DFT results

Task: estimate the r²SCAN result for CrGeY$_{6}$ [C2/m, No. 12].
Answer: magnetic moment 0.00 μB per formula unit

Q: What does HSE give for GdO$_{3}$Sc [Pnma, No. 62] (remark: in its own antiferromagnetic order)?
A: The magnetic moment is 0.00 μB per formula unit.

Task: estimate the r²SCAN result for CrMnSi$_{4}$ [Cmmm, No. 65].
Answer: magnetic moment 0.00 μB per formula unit

Q: What does r2SCAN+U+rVV10 give for MnCrHfO7 [P-3] (remark: the magnetic order is undecided)?
A: The magnetic moment is 3.0 μB per formula unit.

Q: What does r²SCAN give for EuCo2P2 [I4/mmm]?
A: The magnetic moment is 8.15 μB per formula unit.

Q: What does r²SCAN give for CdNa$_{2}$STe [Ima2, No. 46]?
A: The magnetic moment is 0.00 μB per formula unit.

Q: What does r2SCAN0 give for BaF$_{48}$Pd$_{8}$Zn$_{7}$ [R$\bar{3}$, No. 148]?
A: The magnetic moment is 0.00 μB per formula unit.

Q: What does GGA-PBEsol give for L10 FeNi [P4/mmm]?
A: The magnetic moment is 3.14 μB per formula unit.

Q: What does GGA-PBEsol give for C$_{2}$FeSc$_{2}$ [C2/m, No. 12]?
A: The magnetic moment is 0.49 μB per formula unit.

Q: What does r²SCAN give for Co$_{4}$HSb$_{3}$SnTi$_{4}$ [Cm, No. 8]?
A: The magnetic moment is 0.00 μB per formula unit.

Q: What does r2SCAN+rVV10 give for BaMn$_{4}$Sb$_{12}$ [Im$\bar{3}$, No. 204]?
A: The magnetic moment is 0.00 μB per formula unit.

Task: estimate the r2SCAN+U result for MnO$_{3}$Zr [R3c, No. 161].
Answer: magnetic moment 0.00 μB per formula unit

Task: estimate the r2SCANh result for Ge$_{3}$MnO$_{24}$P$_{6}$Sr$_{2}$ [P1, No. 1] (remark: the magnetic order is undecided).
Answer: magnetic moment 5.00 μB per formula unit

Q: What does r²SCAN give for cementite-type PPd$_{3}$?
A: The magnetic moment is 0.00 μB per formula unit.

Task: estimate the GGA-PBEsol result for MnO$_{2}$Se$_{2}$Ta [Cmmm, No. 65].
Answer: magnetic moment 0.00 μB per formula unit

Task: estimate the r²SCAN result for MnO$_{7}$P$_{2}$ [P2$_{1}$, No. 4] (remark: other calculations of this phase find no net moment).
Answer: magnetic moment 3.0 μB per formula unit

Task: estimate the r²SCAN result for CuIn$_{2}$O$_{4}$W [P1, No. 1] (remark: the magnetic order is undecided).
Answer: magnetic moment 0.20 μB per formula unit

Q: What does r²SCAN give for Fe2Co3Ni3 [P-4m2] (remark: another spin order may be lower)?
A: The magnetic moment is 12.61 μB per formula unit.

Task: estimate the r2SCAN+U result for Ni$_{19}$O$_{20}$ [P$\bar{3}$m1, No. 164] (remark: the magnetic order is undecided).
Answer: magnetic moment 4.00 μB per formula unit

Task: estimate the r2SCAN+rVV10 result for ClHMnO [P6$_{3}$mc, No. 186].
Answer: magnetic moment 0.00 μB per formula unit

Task: estimate the r2SCAN+rVV10 result for half-Heusler BiPtYb.
Answer: magnetic moment 0.00 μB per formula unit

Q: What does r2SCAN+rVV10 give for N$_{4}$Sc$_{3}$Ta [P6$_{3}$/mmc, No. 194]?
A: The magnetic moment is 0.00 μB per formula unit.

Task: estimate the GGA-PBE result for BaSb$_{2}$Zn [I4/mmm, No. 139].
Answer: magnetic moment 0.00 μB per formula unit

Task: estimate the r2SCAN+U result for CrMg$_{2}$O$_{6}$W [P1, No. 1].
Answer: magnetic moment 0.00 μB per formula unit

Task: estimate the r²SCAN result for B$_{2}$Be$_{3}$C [Pnma, No. 62].
Answer: magnetic moment 0.00 μB per formula unit

Q: What does HSE give for Ba$_{3}$Bi$_{5}$Mg$_{6}$Sb [P31m, No. 157]?
A: The magnetic moment is 0.00 μB per formula unit.

Q: What does r²SCAN give for FeNi$_{8}$ [I4/mmm, No. 139]?
A: The magnetic moment is 8.65 μB per formula unit.

Task: estimate the HSE result for CdHfO$_{6}$SnSr [R3, No. 146].
Answer: magnetic moment 0.00 μB per formula unit

Task: estimate the r2SCAN+D4 result for C$_{2}$Hg$_{3}$N$_{2}$S$_{2}$ [C2/m, No. 12].
Answer: magnetic moment 0.00 μB per formula unit

Task: estimate the r²SCAN result for N$_{2}$Sc$_{4}$Zr [R$\bar{3}$m, No. 166] (remark: the magnetic order is undecided).
Answer: magnetic moment 1.50 μB per formula unit

Q: What does optB88-vdW give for Ba$_{2}$O$_{6}$RuZr [Fm$\bar{3}$m, No. 225]?
A: The magnetic moment is 2.0 μB per formula unit.

Q: What does revPBE give for VFeC [P3m1] (remark: another spin order may be lower)?
A: The magnetic moment is 1.4 μB per formula unit.